We ran PBEsol on Hf$_5$SiN$_8$ (I-4) and found that its cell volume (28 atoms) is 355.3 Å³.
We ran PBEsol on SiGe (P-6m2) and found that its unit-cell volume is 171.4 Å³, its number of atoms in the cell is 8 and its volume per atom is 21.42 Å³.
We ran PBE on Cr2CoB (I-4) and found that its cell volume is 309.4 Å³ and its number of atoms in the cell is 32.
When MgCdZn$_2$Te$_4$ (I-42m) is calculated with r2SCAN+rVV10, the cell volume (16 atoms) is 495.4 Å³.
We ran r2SCAN+rVV10 on HgZn$_3$O$_4$ (C2) and found that its volume of the unit cell is 205.1 Å³ and its number of formula units Z is 2.
We ran PET-MAD-S 1.6 (machine-learned potential) on Mg2HfO4 (Pbam) and found that its unit cell volume (14 atoms) is 158.0 Å³.
When Y$_2$InSn$_2$ (P4/mbm) is calculated with PBEsol, the volume of the unit cell (Z = 2) is 260.2 Å³ and the volume per atom is 26.02 Å³.
When NiBe (Pm-3m) is calculated with PET-OMAD-S (machine-learned potential), the volume of the conventional unit cell is 17.27 Å³, the number of atoms in the cell is 2 and the volume per atom is 8.635 Å³.
When MgTaIr$_2$ (Fm-3m) is calculated with PBEsol, the unit-cell volume is 245.1 Å³ and the number of formula units Z is 4.
We ran optB88-vdW on BaSr3Zn2 (P4mm) and found that its conventional cell volume is 227.1 Å³, its number of formula units Z is 1 and its volume per atom is 37.86 Å³.
We ran MACE-MPA-0+D3(BJ) (machine-learned potential) on Ba$_3$Br$_2$Cl$_4$ (Amm2) and found that its volume of the unit cell is 566.4 Å³ and its number of atoms in the cell is 18.
We ran MACE-MPA-0 (machine-learned potential) on Mg2Zn3S4Se (Cm) and found that its volume of the conventional unit cell is 441.7 Å³ and its number of formula units Z is 2.
We ran r2SCAN+U+rVV10 on Rb$_3$MnBr$_5$ (I4/mcm) and found that its volume of the unit cell (Z = 4) is 1240 Å³.
We ran r2SCAN on zinc-blende GaAs (F-43m) and found that its cell volume V is 183.2 Å³ and its number of formula units Z is 4.
We ran r2SCAN+D3(BJ)-ATM on ZrSn2S3Se3 (P3m1) and found that its cell volume (Z = 1) is 223.1 Å³.
We ran PET-OMat-S (machine-learned potential) on K$_2$TaSbO$_6$ (P4/mmm) and found that its conventional cell volume (10 atoms) is 130.4 Å³.
We ran PBEsol on In4AlP5 (R3m) and found that its unit cell volume (hexagonal axes) is 730.3 Å³, its number of formula units Z is 3 and its volume per atom is 24.34 Å³.
We ran PET-OMAD-S (machine-learned potential) on AgAuO$_2$ (Pmmm) and found that its volume of the unit cell (Z = 1) is 59.36 Å³ and its volume per atom is 14.84 Å³.
We ran r2SCAN on Ra$_2$AcTaO$_6$ (C2/m) and found that its unit cell volume (20 atoms) is 347.2 Å³.
When rock-salt HgTe (Fm-3m) is calculated with MS2, the cell volume is 215.0 Å³ and the number of formula units Z is 4.
We ran SG4 on Mg$_3$Pt$_4$Al (I4/mmm) and found that its unit cell volume is 239.3 Å³ and its number of formula units Z is 2.
We ran HSE06 on magnesium cyanamide (MgCN$_2$) (R-3m) and found that its cell volume V (hexagonal axes) is 130.9 Å³ and its number of formula units Z is 3.
When Ti2AgAu3 (Imma) is calculated with PBEsol, the cell volume is 397.4 Å³ and the number of formula units Z is 4.
We ran HSEsol on BeAl$_4$GeN$_6$ (P2$_1$) and found that its cell volume (Z = 4) is 472.8 Å³ and its volume per atom is 9.850 Å³.
When PbCdSeTe (Pmm2) is calculated with PBE, the cell volume is 153.9 Å³ and the number of formula units Z is 1.
We ran MACE-MPA-0 (machine-learned potential) on VZn (P4/nmm) and found that its volume of the conventional unit cell is 53.71 Å³ and its number of formula units Z is 2.
When AgLaCu (P4/nmm) is calculated with MS0, the unit-cell volume (Z = 2) is 133.0 Å³.
When MgZnTe$_2$ (P3m1) is calculated with r2SCAN+rVV10, the cell volume V is 123.0 Å³, the number of atoms in the cell is 4 and the volume per atom is 30.75 Å³.
When fluorite zirconia is calculated with LAK, the unit cell volume is 135.5 Å³ and the number of formula units Z is 4.
When TaNi2B4 (Immm) is calculated with SOGGA, the unit cell volume (Z = 2) is 118.3 Å³ and the volume per atom is 8.453 Å³.
When Ti3IrPd2Ge2Si (Amm2) is calculated with PBEsol, the unit cell volume (Z = 2) is 267.4 Å³.
When ThGa (I4$_1$/amd) is calculated with PBE, the unit cell volume (Z = 8) is 412.5 Å³ and the volume per atom is 25.78 Å³.